Q: What does r²SCAN+rVV10 give for a-Sb27Ge19Se54 (remark: a learned potential made the glass; its conductivities tend to be high)?
A: The Cahill-Pohl minimum thermal conductivity at 300 K is 0.29 W/(m·K), the Cahill minimum lattice thermal conductivity κ_min at high temperature is 0.29 W/(m·K), the longitudinal acoustic velocity is 2.38 km s⁻¹ and the transverse elastic wave velocity is 1.31 km s⁻¹.

Task: estimate the HSE06 hybrid DFT result for electrons in erbium aluminium borate (R32).
Answer: Seebeck coefficient S at T = 300 K and doping concentration 1e+18 cm⁻³ -667 μV K⁻¹, Seebeck coefficient S at T = 300 K and doping concentration 1e+19 cm⁻³ -469 μV K⁻¹, Seebeck coefficient S at T = 300 K and doping concentration 1e+20 cm⁻³ -275 μV K⁻¹ and Seebeck coefficient S at T = 300 K and doping concentration 1e+21 cm⁻³ -105 μV K⁻¹